Calculated properties

compound & symmetry & case & method & result \\
\hline
delafossite CuGaO2 & R-3m & temperature: 300 & r2SCAN meta-GGA & lattice thermal conductivity in its best direction at 300 K by the Boltzmann equation in r2SCAN 42.72 W/(m K); mean lattice thermal conductivity with one isotope of each element at 300 K by the Boltzmann equation in r2SCAN 30.38 W/(m K); share of the heat-carrying phonons' scattering that is by four-phonon collisions at 300 K by the Boltzmann equation in r2SCAN 14.2 %; free path beyond which half of the heat is carried at 300 K by the Boltzmann equation in r2SCAN 136.8 nm; lattice thermal conductivity along a at 300 K by the Boltzmann equation in r2SCAN 23.40 W/(m K); lattice thermal conductivity along b at 300 K by the Boltzmann equation in r2SCAN 23.40 W/(m K) \\
Cu2BeSiTe4 & I-42m & - & r2SCAN meta-GGA & lattice thermal conductivity in its best direction at 300 K by the Boltzmann equation in r2SCAN 14.44 W/(m K); rise in the lattice thermal conductivity in r2SCAN at 300 K with one isotope of each element 3.6 % \\
Cd4Se3S & I-42m & temperature: 300 & r²SCAN+rVV10 & lattice thermal conductivity in its best direction at 300 K by the Boltzmann equation in r2SCAN 5.69 W/(m K); mean lattice thermal conductivity with one isotope of each element at 300 K by the Boltzmann equation in r2SCAN 5.76 W/(m K); share of the heat-carrying phonons' scattering that is by four-phonon collisions at 300 K by the Boltzmann equation in r2SCAN 41.4 %; free path beyond which half of the heat is carried at 300 K by the Boltzmann equation in r2SCAN 165.3 nm; lattice thermal conductivity along a at 300 K by the Boltzmann equation in r2SCAN 5.69 W/(m K); lattice thermal conductivity along b at 300 K by the Boltzmann equation in r2SCAN 5.69 W/(m K) \\
KLuMg6S8 & R-3m & - & r2SCAN meta-GGA & lattice thermal conductivity in its best direction at 300 K by the Boltzmann equation in r2SCAN 13.15 W/(m K) \\
Lu2O2Se & P-3m1 & temperature: 300 & r²SCAN+rVV10 & lattice thermal conductivity in its best direction at 300 K by the Boltzmann equation in r2SCAN 18.34 W/(m K); mean lattice thermal conductivity with one isotope of each element at 300 K by the Boltzmann equation in r2SCAN 16.39 W/(m K); share of the heat-carrying phonons' scattering that is by four-phonon collisions at 300 K by the Boltzmann equation in r2SCAN 6.1 %; free path beyond which half of the heat is carried at 300 K by the Boltzmann equation in r2SCAN 42.7 nm; lattice thermal conductivity along a at 300 K by the Boltzmann equation in r2SCAN 18.34 W/(m K); lattice thermal conductivity along b at 300 K by the Boltzmann equation in r2SCAN 18.34 W/(m K) \\
CsRbPbSi & I4_1/a & temperature: 300 & r2SCAN meta-GGA & lattice thermal conductivity in its best direction at 300 K by the Boltzmann equation in r2SCAN 0.25 W/(m K); mean lattice thermal conductivity with one isotope of each element at 300 K by the Boltzmann equation in r2SCAN 0.24 W/(m K); share of the heat-carrying phonons' scattering that is by four-phonon collisions at 300 K by the Boltzmann equation in r2SCAN 7.7 %; free path beyond which half of the heat is carried at 300 K by the Boltzmann equation in r2SCAN 19.1 nm; lattice thermal conductivity along a at 300 K by the Boltzmann equation in r2SCAN 0.25 W/(m K); lattice thermal conductivity along b at 300 K by the Boltzmann equation in r2SCAN 0.25 W/(m K) \\
ordered MgSe0.75S0.25 & R3m & - & r²SCAN+rVV10 & lattice thermal conductivity in its best direction at 300 K by the Boltzmann equation in r2SCAN 18.17 W/(m K) \\
TaBO4 & I41/amd & temperature: 300 & r2SCAN meta-GGA & lattice thermal conductivity in its best direction at 300 K by the Boltzmann equation in r2SCAN 51.99 W/(m K); mean lattice thermal conductivity with one isotope of each element at 300 K by the Boltzmann equation in r2SCAN 46.29 W/(m K); share of the heat-carrying phonons' scattering that is by four-phonon collisions at 300 K by the Boltzmann equation in r2SCAN 2.2 %; free path beyond which half of the heat is carried at 300 K by the Boltzmann equation in r2SCAN 182.5 nm; lattice thermal conductivity along a at 300 K by the Boltzmann equation in r2SCAN 43.20 W/(m K); lattice thermal conductivity along b at 300 K by the Boltzmann equation in r2SCAN 43.20 W/(m K) \\
ordered Mg0.5Cd0.5Te & P-4m2 & - & r2SCAN meta-GGA & lattice thermal conductivity in its best direction at 300 K by the Boltzmann equation in r2SCAN 6.21 W/(m K) \\
Mg2HgTe3 & Imm2 & temperature: 300 & r2SCAN meta-GGA & lattice thermal conductivity in its best direction at 300 K by the Boltzmann equation in r2SCAN 2.28 W/(m K); mean lattice thermal conductivity with one isotope of each element at 300 K by the Boltzmann equation in r2SCAN 1.93 W/(m K); share of the heat-carrying phonons' scattering that is by four-phonon collisions at 300 K by the Boltzmann equation in r2SCAN 27.0 %; free path beyond which half of the heat is carried at 300 K by the Boltzmann equation in r2SCAN 101.0 nm; lattice thermal conductivity along a at 300 K by the Boltzmann equation in r2SCAN 1.66 W/(m K); lattice thermal conductivity along b at 300 K by the Boltzmann equation in r2SCAN 2.28 W/(m K) \\
HfZrO4 & Cmmm & temperature: 300 & r2SCAN meta-GGA & lattice thermal conductivity in its best direction at 300 K by the Boltzmann equation in r2SCAN 27.82 W/(m K); mean lattice thermal conductivity with one isotope of each element at 300 K by the Boltzmann equation in r2SCAN 20.31 W/(m K); share of the heat-carrying phonons' scattering that is by four-phonon collisions at 300 K by the Boltzmann equation in r2SCAN 5.8 %; free path beyond which half of the heat is carried at 300 K by the Boltzmann equation in r2SCAN 35.4 nm; lattice thermal conductivity along a at 300 K by the Boltzmann equation in r2SCAN 17.16 W/(m K); lattice thermal conductivity along b at 300 K by the Boltzmann equation in r2SCAN 15.40 W/(m K) \\
HfGeO4 & Cmmm & temperature: 300, grain: 20 & r2SCAN meta-GGA & lattice thermal conductivity in its best direction at 300 K by the Boltzmann equation in r2SCAN 25.01 W/(m K); mean lattice thermal conductivity with one isotope of each element at 300 K by the Boltzmann equation in r2SCAN 21.08 W/(m K); share of the heat-carrying phonons' scattering that is by four-phonon collisions at 300 K by the Boltzmann equation in r2SCAN 4.0 %; free path beyond which half of the heat is carried at 300 K by the Boltzmann equation in r2SCAN 51.0 nm; lattice thermal conductivity along a at 300 K by the Boltzmann equation in r2SCAN 16.80 W/(m K); lattice thermal conductivity along b at 300 K by the Boltzmann equation in r2SCAN 20.83 W/(m K) \\
normal spinel Mg2SnO4 & Fd-3m & temperature: 300 & r2SCAN meta-GGA & lattice thermal conductivity in its best direction at 300 K by the Boltzmann equation in r2SCAN 27.66 W/(m K); mean lattice thermal conductivity with one isotope of each element at 300 K by the Boltzmann equation in r2SCAN 28.99 W/(m K); share of the heat-carrying phonons' scattering that is by four-phonon collisions at 300 K by the Boltzmann equation in r2SCAN 2.9 %; free path beyond which half of the heat is carried at 300 K by the Boltzmann equation in r2SCAN 140.6 nm; lattice thermal conductivity along a at 300 K by the Boltzmann equation in r2SCAN 27.66 W/(m K); lattice thermal conductivity along b at 300 K by the Boltzmann equation in r2SCAN 27.66 W/(m K) \\
BaAgP & P63/mmc & - & r²SCAN+rVV10 & lattice thermal conductivity in its best direction at 300 K by the Boltzmann equation in r2SCAN 4.36 W/(m K) \\
Pb7Bi4Se13 & C2/m & - & r²SCAN+rVV10 & lattice thermal conductivity in its best direction at 300 K by the Boltzmann equation in r2SCAN 0.94 W/(m K) \\
huntite-type HoAl3(BO3)4 & - & - & r2SCAN meta-GGA & lattice thermal conductivity in its best direction at 300 K by the Boltzmann equation in r2SCAN 10.19 W/(m K) \\